DFT results

DFT-r2SCAN predicts that NbHfO4 [Cmmm] has a volume of the conventional unit cell of 147.4 Å³ and a number of formula units Z of 2.

DFT-r2SCAN gives Pd3Mg [I4/mmm] a unit cell volume of 121.9 Å³ and a number of atoms in the cell of 8.

DFT-r2SCAN gives Ga3AlN4 [Cm] a unit cell volume (16 atoms) of 178.7 Å³.

DFT-r2SCAN predicts that PbCaF4 [P4/mmm] has a conventional cell volume (6 atoms) of 91.92 Å³.